Simulation summary

Within rVV10, C6H12N2Te4Sn (C2/c) is found to have a unit cell volume (100 atoms) of 1490 Å³ and a volume per atom of 14.90 Å³.
ZnCr2F6 (P2_1/c, no. 14) was studied in r²SCAN, where its unit cell volume equals 223.0 Å³ and its number of formula units Z equals 2.
Within r²SCAN, In2TeS (Pmn2_1, no. 31) is found to have a unit cell volume of 240.4 Å³, a number of formula units Z of 2 and a volume per atom of 30.05 Å³.
Within r²SCAN, K2Cd (P6/mmm) is found to have a unit cell volume (3 atoms) of 127.8 Å³.
NbCoSi (F-43m, no. 216) was studied in SevenNet-0 (machine-learned potential), where its unit cell volume equals 180.3 Å³, its number of formula units Z equals 4 and its volume per atom equals 15.02 Å³.
NbW2Ta (Immm, no. 71) was studied in GGA-PBEsol, where its unit cell volume equals 131.7 Å³, its number of formula units Z equals 2 and its volume per atom equals 16.46 Å³.
Within GGA-PBEsol, ordered K0.5Cs0.5LiS (P4mm, no. 99) is found to have a unit cell volume (6 atoms) of 142.5 Å³.
Within CHGNet 0.3.0 (machine-learned potential), ReMoN2O2 (Pc, no. 7) is found to have a unit cell volume of 128.1 Å³ and a number of atoms in the cell of 12.
Within SG4, TiNb2Si6 (C222, no. 21) is found to have a unit cell volume of 254.7 Å³ and a number of atoms in the cell of 18.
ordered Al0.5Sc0.5N (C2/m, no. 12) was studied in GGA-PBE, where its unit cell volume equals 161.7 Å³, its number of atoms in the cell equals 16 and its volume per atom equals 10.11 Å³.
Within r²SCAN, Mn2Ni2BiAs (I-42d, no. 122) is found to have a unit cell volume of 398.6 Å³ and a number of atoms in the cell of 24.
Within r²SCAN, Zn7SeTe6 (R3m, no. 160) is found to have a unit cell volume (hexagonal axes, Z = 3) of 1164 Å³.
Within PET-OMAD-S (machine-learned potential), TiWN2 (P-6m2) is found to have a unit cell volume (Z = 3) of 117.3 Å³.
Hf3CN2 (Immm, no. 71) was studied in GGA-PBEsol, where its unit cell volume (Z = 2) equals 139.5 Å³.
Pt3In2Cu (P-3m1, no. 164) was studied in PET-OMAD-S (machine-learned potential), where its unit cell volume equals 98.06 Å³ and its number of atoms in the cell equals 6.
delta-NbN was studied in r²SCAN (remark: doubtful: the cell's symmetry or starting geometry may have kept it from a lower structure), where its unit cell volume equals 85.85 Å³ and its number of atoms in the cell equals 8.
Within rev-vdW-DF2, SrCuP (P6_3/mmc, no. 194) is found to have a unit cell volume (6 atoms) of 125.3 Å³.
Within GGA-PBEsol, CuPbH6 (R-3m, no. 166) is found to have a unit cell volume (hexagonal axes, 24 atoms) of 205.8 Å³ and a volume per atom of 8.577 Å³.
Within HSE06, RuNi2Al3 (P4/mmm, no. 123) is found to have a unit cell volume (6 atoms) of 73.75 Å³.
CuGaSbI (R3m, no. 160) was studied in GGA-PBE, where its unit cell volume (hexagonal axes, Z = 3) equals 356.2 Å³.
spinel ZnRh2O4 was studied in r²SCAN, where its unit cell volume equals 618.8 Å³ and its number of atoms in the cell equals 56.
Within HSE06, W3C (Pnma) is found to have a unit cell volume (16 atoms) of 206.0 Å³.
Within GGA-PBEsol, Tl2NaSmCl6 (Fm-3m) is found to have a unit cell volume (40 atoms) of 1174 Å³ and a volume per atom of 29.36 Å³.
Within TPSS, Ag3PSe4 (P-43m, no. 215) is found to have a unit cell volume (Z = 1) of 206.8 Å³ and a volume per atom of 25.85 Å³.
Within PBE+D3(BJ), ZrCl4 (P2/c) is found to have a unit cell volume (Z = 2) of 275.6 Å³ and a volume per atom of 27.56 Å³.
La4MgOS6 (P63mc) was studied in r²SCAN, where its unit cell volume (24 atoms) equals 538.8 Å³.
LiNiVF6 (P4_2nm, no. 102) was studied in PBE+U, where its unit cell volume (Z = 2) equals 204.8 Å³.
Within MACE-MPA-0 (machine-learned potential), Zr3Rh3Al2Ga (Amm2, no. 38) is found to have a unit cell volume of 311.1 Å³ and a number of formula units Z of 2.
CaYPTe (R3m) was studied in r2SCAN+rVV10, where its unit cell volume (hexagonal axes) equals 324.8 Å³ and its number of atoms in the cell equals 12.
Within r²SCAN, La3Ni4Si2 (C2/m, no. 12) is found to have a unit cell volume (18 atoms) of 353.7 Å³.
Within PBEsol+U, Ca2TiO4 (I4/mmm, no. 139) is found to have a unit cell volume of 175.4 Å³ and a number of atoms in the cell of 14.
LaNi2BiAs (P4/nmm) was studied in r²SCAN, where its unit cell volume equals 195.6 Å³ and its number of atoms in the cell equals 10.